We ran r²SCAN+rVV10 on monoclinic Al2CuNaTe4 (space group C2/m) and found that its computed energy gap is 1.46 eV.

When trigonal Al2Ni3PdTi2 (space group P3m1) (+2% strain along [1-100], no Poisson relaxation) is calculated with DFT-PBEsol, the computed energy gap is 0.00 eV.